PdSe₂ monolayer in contact with Al(110) by r2SCAN+rVV10 (remark: the sheet didn't stay whole) -> unrelaxed separation energy per unit area 1.85 J m-2, interfacial spacing 2.02 Å, work function Φ of the contact 4.14 eV, vacuum-level shift ΔE_vac upon sheet adsorption 0.866 eV